First-principles data

HfRhSn in #190 was studied in DFT (r2SCAN), where its average QTAIM charge of Hf equals 1.65 e, its average QTAIM charge of Rh equals -1.53 e and its average QTAIM charge of Sn equals -0.12 e.
Within hybrid DFT (HSE06), β-wolfram (+2.4% biaxial strain parallel to (110), zero out-of-plane strain) is found to have a frequency of the lowest Γ-point optical mode (negative values denote imaginary frequencies) of 87.84 1/cm.
Measurements on ZnS (F-43m) find a = 5.406 Å (zincblende). zinc-blende ZnS in F-43m was studied in r²SCAN0, where its unit-cell edge length a equals 5.393 Å.
Within r²SCAN+U, MnVO₃ in #63 is found to have an average QTAIM charge of Mn of 1.57 e, an average QTAIM charge of V of 2.12 e and an average QTAIM charge of O of -1.23 e.
Ca₃CoIrO₆ in #15 was studied in r²SCAN+U, where its energy above the hull (EAH) equals 28 meV/atom, its D_calc equals 5.86 g/cm3 and its ΔE_f with SOC equals -2.316 eV/atom.
Within DFT (r2SCAN), ScInS₂ in #194 is found to have a Fröhlich α (electrons) of 1.34, a binding energy of the electron polaron of 35 meV, a polaron effective mass m*_p (electron) of 0.53 mₑ, a hole polaron coupling constant (Froehlich alpha) of 1.24, a h⁺ polaron binding energy of 32 meV and a m* (hole polaron) of 0.40 mₑ.
Within r²SCAN+U, CaNi₃(CO₃)₄ in #155 (at a temperature of 600 K) is found to have a wavenumber below which vibrational modes carry 90% of the heat current of 233 1/cm.
crystalline Ta3Al on amorphous Al2O3 with 4.5 O/nm² between them was studied in r²SCAN with HSE06 band edges (remark: a learned potential made the glass; doubtful), where its hole injection barrier equals 4.59 eV.
AgLiIn₂Te₄ in #5 was studied in hybrid DFT (HSE06), where its calculated E_g equals 1.70 eV.
Within r²SCAN+U, YCrW₂O₈ in #13 is found to have an energy above the hull (EAH) of 82 meV/atom and a D_calc of 7.50 g/cm3.
V₂WMo₂ in #12 was studied in DFT (r2SCAN), where its G equals 95.1 GPa, its elastic modulus equals 253 GPa, its Poisson's ratio σ equals 0.33, its D_calc equals 10.8 g/cm3, its bulk modulus B equals 251 GPa and its A_U equals 0.51.
Zn₃InAlO₆ in #160 was studied in DFT (r2SCAN), where its energy above the hull (EAH) equals 33 meV/atom, its cohesive energy equals 4.55 eV/atom and its D_calc equals 5.73 g/cm3.
RbNa₂TlBr₆ in #146 was studied in r²SCAN+rVV10, where its hole effective mass in the ab plane equals 4.8 mₑ and its m_h* (∥ c) equals 28 mₑ.
PrPtGa in #62 was studied in DFT (r2SCAN), where its Pr 5d projected DOS at the Fermi level (states/eV per Pr atom) equals 0.65, its Pt 5d projected DOS at the Fermi level (states/eV per Pt atom) equals 0.20, its Ga 4s projected DOS at the Fermi level (states/eV per Ga atom) equals 0.043 and its Ga 4p projected DOS at the Fermi level (states/eV per Ga atom) equals 0.57.
CoSc₇Br₁₂ in #148 was studied in r²SCAN + SOC (remark: The undoped crystal's own electrons and holes change the coefficient by 10 μV/K or more up to 10¹⁹ per cm³ at 300 K, up to 10²¹ at 600 K and up to 10²¹ at 900 K, and the second set's often at heavier doping and lower temperature too. Those values hang on the gap, and on giving electrons and holes the same relaxation time. r2SCAN usually makes a gap too narrow. HSE06 gives these bands a gap of 0.64 eV), where its intrinsic a-axis conductivity normalised by the relaxation time τ at 300 K equals 0.092 ×10¹⁸ per Ω m s, its intrinsic a-axis conductivity normalised by the relaxation time τ at 600 K equals 1.0 ×10¹⁸ per Ω m s, its intrinsic a-axis conductivity normalised by the relaxation time τ at 900 K equals 2.1 ×10¹⁸ per Ω m s, its undoped electrical conductivity over relaxation time along the c axis at 300 K equals 0.13 ×10¹⁸ per Ω m s, its undoped electrical conductivity over relaxation time along the c axis at 600 K equals 1.4 ×10¹⁸ per Ω m s and its undoped electrical conductivity over relaxation time along the c axis at 900 K equals 2.8 ×10¹⁸ per Ω m s.
Within r²SCAN+rVV10, SiO₂(001) [P4₁2₁2] deposited on ZnAl₂S₄(100) is found to have a d_min (film–substrate) of 1.75 Å.
amorphous Al₂O₃-TiO₂-HfO₂ (39.9 mol% Al₂O₃ and 19.6 mol% HfO₂, balance TiO₂) was studied in r²SCAN+rVV10 (remark: a learned potential made the glass; this method failed its lab check; its conductivities tend to be low), where its diffuson thermal conductivity (Allen-Feldman) at 300 K equals 1.20 W/(m·K) and its heat diffusivity at 300 K equals 0.462 mm²/s.
Within r²SCAN+rVV10 with HSE06 band edges, a vacant Cu site (Vac_Cu) in CuInGeSe₄ in #82 (under the most favorable growth conditions for the defect) is found to have an energy of formation for net charge 0 with the electron chemical potential at the VBM of 0.82 eV and an energy of formation for net charge -1 with the electron chemical potential at the VBM of 0.89 eV.
Within DFT (r2SCAN), LiMgPd₂In₂ in #164 is found to have a L* value of 77, a CIE 1976 a* coordinate of 5, a yellowness (b*) of 2 and a chroma C* of 6.
Within DFT (r2SCAN), a dilute Sn solute in Hf5TaC6 in C2/m (remark: it replaces Ta) is found to have a dissolution enthalpy under solute-saturated conditions of 3.95 eV and a volume change ΔV of 4.9 Å³ per solute atom.
Within hybrid DFT (HSE06), VSe₂ (vanadium(IV) selenide) in #160 is found to have a calculated E_g of 0.67 eV.
TaS3 in P21/m was studied in r²SCAN+rVV10 (remark: without LO-TO splitting), where its highest Γ-point phonon frequency equals 397 1/cm.
Within r²SCAN with HSE06 band edges, the H interstitial (Hᵢ) in Si (elemental silicon) (under the most favorable growth conditions for the defect) (remark: further charges may be stable) is found to have a defect formation energy with E_F halfway between the VBM and CBM of 2.07 eV.
tetragonal CHN in #107 (at 2 gigapascals) was studied in r²SCAN+D3(BJ), where its volume per atom equals 10.9 Å^3/atom.
Zn₂NF (zinc nitride fluoride) in #33 was studied in DFT (r2SCAN), where its elastic stiffness C11 equals 101 GPa, its elastic stiffness C12 equals 34.8 GPa, its elastic stiffness C13 equals 41.3 GPa, its elastic stiffness C22 equals 39.7 GPa, its elastic stiffness C23 equals 33.8 GPa and its elastic stiffness C33 equals 62.4 GPa.
Within DFT (r2SCAN), a Sr₂ZrTiN₄(100) slab in #99 is found to have a surface energy γ of 1.27 J m-2.
Within DFT (r2SCAN), ScTiCoRh in #99 is found to have a 3d-projected electron count per Sc site in the occupied bands of 1.9, an E_F-referenced center of mass of the occupied Sc 3d partial DOS of -2.36 eV, a 3d-projected electron count per Ti site in the occupied bands of 2.8, an E_F-referenced center of mass of the occupied Ti 3d partial DOS of -2.55 eV, a 3d-projected electron count per Co site in the occupied bands of 7.8 and an E_F-referenced center of mass of the occupied Co 3d partial DOS of -2.43 eV.
Within r²SCAN+rVV10, the (110) surface of CdGa2SnP4 in I-42m is found to have a surface energy γ of 0.91 J m-2.
Within DFT (r2SCAN), Mo3Pt on amorphous HfSiO4 (remark: a learned potential made the glass) is found to have a Φ_m of the separated electrode of 4.020 eV and an unrelaxed work of adhesion of 1.563 J m-2.
Within r²SCAN + SOC, n-type conduction in Zr₂TiPd₄Sb₄ in #121 (remark: The undoped crystal's own electrons and holes change the coefficient by 10 μV/K or more up to 10¹⁸ per cm³ at 600 K and up to 10¹⁹ at 900 K, and the second set's often at heavier doping and lower temperature too. Those values hang on the gap, and on giving electrons and holes the same relaxation time. HSE06 gives these bands a gap of 0.79 eV) is found to have a peak relaxation-time-normalized power factor at 300 K of 16 ×10¹⁰ W/(m K² s), a peak relaxation-time-normalized power factor at 600 K of 42 ×10¹⁰ W/(m K² s) and a peak relaxation-time-normalized power factor at 900 K of 62 ×10¹⁰ W/(m K² s).
TaMoS₃Se in #26 was studied in rVV10, where its E_form equals -0.96 eV/atom.
SrGa₂Se₄ (strontium selenogallate) in #66 was studied in r²SCAN+rVV10, where its elastic stiffness C11 equals 98.7 GPa, its elastic stiffness C12 equals 19.7 GPa, its elastic stiffness C13 equals 18.5 GPa, its elastic stiffness C22 equals 60.1 GPa, its elastic stiffness C23 equals 17.5 GPa and its elastic stiffness C33 equals 61.7 GPa.